Task: estimate the rev-vdW-DF2 result for cubic NaCaTlSi (F-43m, no. 216) (remark: without LO-TO splitting).
Answer: highest zone-center phonon 182 cm⁻¹

Task: estimate the MACE-MPA-0 (machine-learned potential) result for tetragonal AlNbO4 (I-4m2, no. 119) (started as I-4m2) (remark: without LO-TO splitting).
Answer: highest zone-center phonon 655 cm⁻¹

Task: estimate the r²SCAN result for orthorhombic TiMo5 (Cmmm, no. 65) (on the lattice of VMo5) (remark: without LO-TO splitting).
Answer: highest zone-center phonon 298 cm⁻¹

Task: estimate the r²SCAN result for monoclinic BaTiGe2O7 (C2, no. 5) (remark: without LO-TO splitting).
Answer: highest zone-center phonon 860 cm⁻¹